Formula; Space group; Theory; Remark; Result
Ta3Ni2SiC; No. 227; r2SCAN meta-GGA; -; total magnetic moment 0.00 μB/formula unit
Nb-Cr-Fe compound Nb3CrFe8; No. 160; r2SCAN meta-GGA; -; total spin moment 19.42 μB per formula unit
Ba-Pa-Ir compound BaPa2Ir3; No. 63; r2SCAN meta-GGA; -; total spin moment per formula unit 0.00 μB
sodium nickel oxide Na2NiO2; No. 164; r2SCAN meta-GGA; another spin order may be lower; net magnetic moment 1.34 μB per formula unit